Formula & Symmetry & System & Functional & a* value & Colour coordinate b* & Chroma & Flat-surface solar absorptance [%] & Luminous transmittance in daylight (10 nm film) [%] & Width of the photon-energy range with indefinite permittivity [eV] \\
\hline
Ti$_{5}$Hf$_{2}$ScN$_{8}$ & I4/mmm & wavelength: 633, thickness: 10 & DFT (PBEsol) & 8 & 58 & 59 & 28 & 74 & 0.00 \\